{"compound": "Au₄InSb", "space_group": "R3, no. 146", "method": "DFT-r2SCAN", "unit cell volume (hexagonal axes) [Å³]": 367.6, "number of formula units Z": 3}
{"compound": "Pt₂SSe₃", "space_group": "P2/m, no. 10", "method": "DFT (LDA)", "unit cell volume [Å³]": 230.3, "number of atoms in the cell": 12}